Computed values

DFT-PBEsol run on Mg2Hf (space group Fd-3m, cubic) finished: unit-cell volume = 503.7 Å³, number of atoms in the cell = 24, volume per atom = 20.99 Å³
DFT-r2SCAN run on zinc silicate (Zn2SiO4) (space group Pbam, orthorhombic) finished: unit-cell volume (14 atoms) = 127.3 Å³
DFT-r2SCAN run on Mo2TiSiN2 (space group P4mm, tetragonal) finished: unit-cell volume (6 atoms) = 72.45 Å³
optB88-vdW run on monoclinic Ga2S3 (space group Cc) finished: unit-cell volume = 441.2 Å³, number of atoms in the cell = 20
vdW-DF3-opt2 run on Ba3Al2Si3 (space group P-62m) finished: unit-cell volume (Z = 1) = 236.2 Å³
r2SCAN+rVV10 run on C8H10FNO4 (space group C2, monoclinic) finished: unit-cell volume = 814.1 Å³, number of atoms in the cell = 96
DFT-PBEsol run on ZnCuY (space group C2/m, monoclinic) finished: unit-cell volume = 216.0 Å³, number of formula units Z = 4, volume per atom = 18.00 Å³
optB88-vdW run on AgCu (space group Pm-3m, cubic) finished: unit-cell volume = 30.05 Å³, number of formula units Z = 1, volume per atom = 15.02 Å³
DFT-PBEsol run on thortveitite (scandium disilicate) (space group C2/m, monoclinic) finished: unit-cell volume = 252.0 Å³, number of atoms in the cell = 22, volume per atom = 11.45 Å³
DFT-r2SCAN run on BiFe2SbO8 (space group Immm, orthorhombic) (remark: not the ground state) finished: unit-cell volume (24 atoms) = 278.1 Å³
DFT-PBEsol run on TeSeO4 (space group Ima2, orthorhombic) finished: unit-cell volume (24 atoms) = 371.6 Å³
DFT-HSE06 run on Hg3Mg2Se4Te (space group Imm2, orthorhombic) finished: unit-cell volume (20 atoms) = 589.3 Å³